Simulation summary

| formula | space group | case | functional | remark | result |
|---|---|---|---|---|---|
| Bi8Te9 | R-3m | electrons as charge carriers | HSE06 + spin-orbit coupling | - | thermoelectric power (TEP) at 900 K with doping of 1e+18 per cubic centimetre -41 μV K⁻¹; thermoelectric power (TEP) at 900 K with doping of 1e+19 per cubic centimetre -43 μV K⁻¹; thermoelectric power (TEP) at 900 K with doping of 1e+20 per cubic centimetre -65 μV K⁻¹ |
| SrBeF4 | P21/c | holes | HSE06 + spin-orbit coupling | The holes are so heavy that they may hop rather than move in bands, which the calculation assumes | thermoelectric power (TEP) at 900 K with doping of 1e+18 per cubic centimetre 892 μV K⁻¹; thermoelectric power (TEP) at 900 K with doping of 1e+19 per cubic centimetre 693 μV K⁻¹; thermoelectric power (TEP) at 900 K with doping of 1e+20 per cubic centimetre 495 μV K⁻¹; thermoelectric power (TEP) at 900 K with doping of 1e+21 per cubic centimetre 297 μV K⁻¹ |
| Na2SrP4O12 | P4/nbm | electrons as charge carriers | HSE06 + spin-orbit coupling | - | thermoelectric power (TEP) at 900 K with doping of 1e+18 per cubic centimetre -550 μV K⁻¹; thermoelectric power (TEP) at 900 K with doping of 1e+19 per cubic centimetre -353 μV K⁻¹; thermoelectric power (TEP) at 900 K with doping of 1e+20 per cubic centimetre -170 μV K⁻¹ |
| SiTeS | P21/c | electrons as charge carriers | r²SCAN + spin-orbit coupling | - | thermoelectric power (TEP) at 900 K with doping of 1e+18 per cubic centimetre -710 μV K⁻¹; thermoelectric power (TEP) at 900 K with doping of 1e+19 per cubic centimetre -512 μV K⁻¹; thermoelectric power (TEP) at 900 K with doping of 1e+20 per cubic centimetre -314 μV K⁻¹; thermoelectric power (TEP) at 900 K with doping of 1e+21 per cubic centimetre -131 μV K⁻¹ |
| Mg2Pt3O8 | C2/m | holes | r²SCAN + spin-orbit coupling | - | thermoelectric power (TEP) at 900 K with doping of 1e+18 per cubic centimetre 788 μV K⁻¹; thermoelectric power (TEP) at 900 K with doping of 1e+19 per cubic centimetre 590 μV K⁻¹; thermoelectric power (TEP) at 900 K with doping of 1e+20 per cubic centimetre 392 μV K⁻¹; thermoelectric power (TEP) at 900 K with doping of 1e+21 per cubic centimetre 199 μV K⁻¹ |
| Na7Al3O8 | P-1 | p-type transport | HSE06 + spin-orbit coupling | The holes are so heavy that they may hop rather than move in bands, which the calculation assumes | thermoelectric power (TEP) at 900 K with doping of 1e+18 per cubic centimetre 828 μV K⁻¹; thermoelectric power (TEP) at 900 K with doping of 1e+19 per cubic centimetre 630 μV K⁻¹; thermoelectric power (TEP) at 900 K with doping of 1e+20 per cubic centimetre 432 μV K⁻¹; thermoelectric power (TEP) at 900 K with doping of 1e+21 per cubic centimetre 234 μV K⁻¹ |
| SmAuSn | P63mc | holes | hybrid DFT (HSE06) | - | thermoelectric power (TEP) at 900 K with doping of 1e+18 per cubic centimetre -15 μV K⁻¹; thermoelectric power (TEP) at 900 K with doping of 1e+19 per cubic centimetre -14 μV K⁻¹; thermoelectric power (TEP) at 900 K with doping of 1e+20 per cubic centimetre -5 μV K⁻¹; thermoelectric power (TEP) at 900 K with doping of 1e+21 per cubic centimetre 24 μV K⁻¹ |
| BaAl2Sb2O7 | R32 | electrons as charge carriers | HSE06 + spin-orbit coupling | - | thermoelectric power (TEP) at 900 K with doping of 1e+18 per cubic centimetre -700 μV K⁻¹; thermoelectric power (TEP) at 900 K with doping of 1e+19 per cubic centimetre -501 μV K⁻¹; thermoelectric power (TEP) at 900 K with doping of 1e+20 per cubic centimetre -303 μV K⁻¹; thermoelectric power (TEP) at 900 K with doping of 1e+21 per cubic centimetre -110 μV K⁻¹ |
| KAgF4 | I4/mcm | electrons as charge carriers | HSE06 + spin-orbit coupling | The electrons are so heavy that they may hop rather than move in bands, which the calculation assumes | thermoelectric power (TEP) at 900 K with doping of 1e+18 per cubic centimetre -831 μV K⁻¹; thermoelectric power (TEP) at 900 K with doping of 1e+19 per cubic centimetre -633 μV K⁻¹; thermoelectric power (TEP) at 900 K with doping of 1e+20 per cubic centimetre -434 μV K⁻¹; thermoelectric power (TEP) at 900 K with doping of 1e+21 per cubic centimetre -233 μV K⁻¹ |
| Y4N2Te2Se | C2/m | p-type transport | r²SCAN + spin-orbit coupling | The undoped crystal's own electrons and holes change the coefficient by 10 μV/K or more up to 10¹⁸ per cm³ at 600 K and up to 10¹⁹ at 900 K, and the second set's often at heavier doping and lower temperature too. Those values hang on the gap, and on giving electrons and holes the same relaxation time. r2SCAN usually makes a gap too narrow. HSE06 gives these bands a gap of 1.05 eV | thermoelectric power (TEP) at 900 K with doping of 1e+18 per cubic centimetre 225 μV K⁻¹; thermoelectric power (TEP) at 900 K with doping of 1e+19 per cubic centimetre 407 μV K⁻¹; thermoelectric power (TEP) at 900 K with doping of 1e+20 per cubic centimetre 242 μV K⁻¹; thermoelectric power (TEP) at 900 K with doping of 1e+21 per cubic centimetre 81 μV K⁻¹ |
| BaSr2Bi2 | P-3m1 | electrons as charge carriers | r²SCAN + spin-orbit coupling | The undoped crystal's own electrons and holes change the coefficient by 10 μV/K or more up to 10¹⁸ per cm³ at 900 K, and the second set's often at heavier doping and lower temperature too. Those values hang on the gap, and on giving electrons and holes the same relaxation time. r2SCAN usually makes a gap too narrow. HSE06 gives these bands a gap of 1.01 eV | thermoelectric power (TEP) at 900 K with doping of 1e+18 per cubic centimetre -628 μV K⁻¹; thermoelectric power (TEP) at 900 K with doping of 1e+19 per cubic centimetre -497 μV K⁻¹; thermoelectric power (TEP) at 900 K with doping of 1e+20 per cubic centimetre -303 μV K⁻¹; thermoelectric power (TEP) at 900 K with doping of 1e+21 per cubic centimetre -126 μV K⁻¹ |
| AgTaO(SeO3)2 | Cmcm | electrons as charge carriers | r²SCAN + spin-orbit coupling | - | thermoelectric power (TEP) at 900 K with doping of 1e+18 per cubic centimetre -759 μV K⁻¹; thermoelectric power (TEP) at 900 K with doping of 1e+19 per cubic centimetre -561 μV K⁻¹; thermoelectric power (TEP) at 900 K with doping of 1e+20 per cubic centimetre -363 μV K⁻¹; thermoelectric power (TEP) at 900 K with doping of 1e+21 per cubic centimetre -173 μV K⁻¹ |
| Ba6HfO8 | Fm-3m | electrons as charge carriers | r²SCAN + spin-orbit coupling | - | thermoelectric power (TEP) at 900 K with doping of 1e+18 per cubic centimetre -602 μV K⁻¹; thermoelectric power (TEP) at 900 K with doping of 1e+19 per cubic centimetre -406 μV K⁻¹; thermoelectric power (TEP) at 900 K with doping of 1e+20 per cubic centimetre -225 μV K⁻¹; thermoelectric power (TEP) at 900 K with doping of 1e+21 per cubic centimetre -124 μV K⁻¹ |
| langasite-type Ca3Al3NbSi2O14 | - | electrons as charge carriers | HSE06 + spin-orbit coupling | - | thermoelectric power (TEP) at 900 K with doping of 1e+18 per cubic centimetre -796 μV K⁻¹; thermoelectric power (TEP) at 900 K with doping of 1e+19 per cubic centimetre -598 μV K⁻¹; thermoelectric power (TEP) at 900 K with doping of 1e+20 per cubic centimetre -399 μV K⁻¹; thermoelectric power (TEP) at 900 K with doping of 1e+21 per cubic centimetre -198 μV K⁻¹ |
| SrSnO3 | R-3c | electrons as charge carriers | r²SCAN + spin-orbit coupling | - | thermoelectric power (TEP) at 900 K with doping of 1e+18 per cubic centimetre -499 μV K⁻¹; thermoelectric power (TEP) at 900 K with doping of 1e+19 per cubic centimetre -304 μV K⁻¹; thermoelectric power (TEP) at 900 K with doping of 1e+20 per cubic centimetre -129 μV K⁻¹ |
| Cu3VSeS3 | R3m | p-type transport | HSE06 + spin-orbit coupling | - | thermoelectric power (TEP) at 900 K with doping of 1e+18 per cubic centimetre 720 μV K⁻¹; thermoelectric power (TEP) at 900 K with doping of 1e+19 per cubic centimetre 523 μV K⁻¹; thermoelectric power (TEP) at 900 K with doping of 1e+20 per cubic centimetre 328 μV K⁻¹; thermoelectric power (TEP) at 900 K with doping of 1e+21 per cubic centimetre 151 μV K⁻¹ |
| PbS | Cmcm | p-type transport | r²SCAN + spin-orbit coupling | The undoped crystal's own electrons and holes change the coefficient by 10 μV/K or more up to 10¹⁸ per cm³ at 900 K, and the second set's often at heavier doping and lower temperature too. Those values hang on the gap, and on giving electrons and holes the same relaxation time. r2SCAN usually makes a gap too narrow. HSE06 gives these bands a gap of 1.29 eV | thermoelectric power (TEP) at 900 K with doping of 1e+18 per cubic centimetre 621 μV K⁻¹; thermoelectric power (TEP) at 900 K with doping of 1e+19 per cubic centimetre 461 μV K⁻¹; thermoelectric power (TEP) at 900 K with doping of 1e+20 per cubic centimetre 272 μV K⁻¹; thermoelectric power (TEP) at 900 K with doping of 1e+21 per cubic centimetre 127 μV K⁻¹ |
| Sr2BiScO6 | P21/c | electrons as charge carriers | HSE06 + spin-orbit coupling | - | thermoelectric power (TEP) at 900 K with doping of 1e+18 per cubic centimetre -682 μV K⁻¹; thermoelectric power (TEP) at 900 K with doping of 1e+19 per cubic centimetre -484 μV K⁻¹; thermoelectric power (TEP) at 900 K with doping of 1e+20 per cubic centimetre -290 μV K⁻¹; thermoelectric power (TEP) at 900 K with doping of 1e+21 per cubic centimetre -124 μV K⁻¹ |
| Lu3TaO7 | P-1 | p-type transport | HSE06 + spin-orbit coupling | - | thermoelectric power (TEP) at 900 K with doping of 1e+18 per cubic centimetre 795 μV K⁻¹; thermoelectric power (TEP) at 900 K with doping of 1e+19 per cubic centimetre 596 μV K⁻¹; thermoelectric power (TEP) at 900 K with doping of 1e+20 per cubic centimetre 399 μV K⁻¹; thermoelectric power (TEP) at 900 K with doping of 1e+21 per cubic centimetre 205 μV K⁻¹ |
| BaYZn3GaO7 | P63mc | p-type transport | HSE06 + spin-orbit coupling | - | thermoelectric power (TEP) at 900 K with doping of 1e+18 per cubic centimetre 828 μV K⁻¹; thermoelectric power (TEP) at 900 K with doping of 1e+19 per cubic centimetre 630 μV K⁻¹; thermoelectric power (TEP) at 900 K with doping of 1e+20 per cubic centimetre 431 μV K⁻¹; thermoelectric power (TEP) at 900 K with doping of 1e+21 per cubic centimetre 232 μV K⁻¹ |
| antimonselite (Sb2Se3) | - | p-type transport | r²SCAN + spin-orbit coupling | The undoped crystal's own electrons and holes change the coefficient by 10 μV/K or more up to 10¹⁸ per cm³ at 900 K, and the second set's often at heavier doping and lower temperature too. Those values hang on the gap, and on giving electrons and holes the same relaxation time. r2SCAN usually makes a gap too narrow. HSE06 gives these bands a gap of 1.31 eV | thermoelectric power (TEP) at 900 K with doping of 1e+18 per cubic centimetre 353 μV K⁻¹; thermoelectric power (TEP) at 900 K with doping of 1e+19 per cubic centimetre 508 μV K⁻¹; thermoelectric power (TEP) at 900 K with doping of 1e+20 per cubic centimetre 317 μV K⁻¹; thermoelectric power (TEP) at 900 K with doping of 1e+21 per cubic centimetre 146 μV K⁻¹ |
| PbFCl-type BiOBr | - | p-type transport | r²SCAN + spin-orbit coupling | - | thermoelectric power (TEP) at 900 K with doping of 1e+18 per cubic centimetre 828 μV K⁻¹; thermoelectric power (TEP) at 900 K with doping of 1e+19 per cubic centimetre 629 μV K⁻¹; thermoelectric power (TEP) at 900 K with doping of 1e+20 per cubic centimetre 431 μV K⁻¹; thermoelectric power (TEP) at 900 K with doping of 1e+21 per cubic centimetre 238 μV K⁻¹ |
| α-YSF | - | electrons as charge carriers | HSE06 + spin-orbit coupling | - | thermoelectric power (TEP) at 900 K with doping of 1e+18 per cubic centimetre -528 μV K⁻¹; thermoelectric power (TEP) at 900 K with doping of 1e+19 per cubic centimetre -331 μV K⁻¹; thermoelectric power (TEP) at 900 K with doping of 1e+20 per cubic centimetre -150 μV K⁻¹ |
| Ba6Sc2W3O18 | R-3m | holes | r²SCAN + spin-orbit coupling | - | thermoelectric power (TEP) at 900 K with doping of 1e+18 per cubic centimetre 864 μV K⁻¹; thermoelectric power (TEP) at 900 K with doping of 1e+19 per cubic centimetre 666 μV K⁻¹; thermoelectric power (TEP) at 900 K with doping of 1e+20 per cubic centimetre 467 μV K⁻¹; thermoelectric power (TEP) at 900 K with doping of 1e+21 per cubic centimetre 268 μV K⁻¹ |